[r²SCAN] Ag2CrO2(PO4) (C2/m), (20-1) surface, ending in 2 Ag over O, from the bulk band edges: CBM depth below vacuum = 5.69 eV
[r²SCAN] Pd2Y3Zn (P4/mmm): single-crystal elastic constant C11 = 127 GPa, single-crystal elastic constant C12 = 74.5 GPa, single-crystal elastic constant C13 = 57.8 GPa, single-crystal elastic constant C33 = 126 GPa, single-crystal elastic constant C44 = 32.0 GPa, single-crystal elastic constant C66 = 40.7 GPa
[HISS+SOC] Sc2Sb (P4/nmm), (101) surface, 7.3 Å film (remark: doubtful): calculated Eg (direct) = 0.333 eV
[r²SCAN+rVV10] stibnite (antimony sulfide) (remark: without LO-TO splitting): ω_max(Γ) = 343 cm-1
[r²SCAN] AgBiO2 (C2/m): n(Ag 4d) per atom summed over filled states = 9.7, occupied Ag 4d band center relative to the valence band maximum = -2.64 eV, n(Bi 6s) per atom summed over filled states = 1.7, occupied Bi 6s band center relative to the valence band maximum = -8.45 eV, n(Bi 6p) per atom summed over filled states = 1.4, occupied Bi 6p band center relative to the valence band maximum = -3.70 eV
[r²SCAN] B4Ir3Zr (P63/m): √⟨u²⟩ per Cartesian component for Zr at 0 K = 0.032 Å, √⟨u²⟩ per Cartesian component for Ir at 0 K = 0.027 Å, √⟨u²⟩ per Cartesian component for B at 0 K = 0.060 Å
[r²SCAN] Pt2RhSi (C2/m): formation energy per atom = -0.56 eV/atom
[r²SCAN] quartz (silicon dioxide) (P3221), F_i–H_i (remark: F_i can rearrange into a lower defect): binding energy for (F_i–H_i)^• from F_i^× + H_i^• (isolated defects minus complex) = 0.64 eV, binding energy for (F_i–H_i)^× from F_i′ + H_i^• (isolated defects minus complex) = 2.31 eV, binding energy for (F_i–H_i)′′ from F_i′ + H_i′ (isolated defects minus complex) = -0.44 eV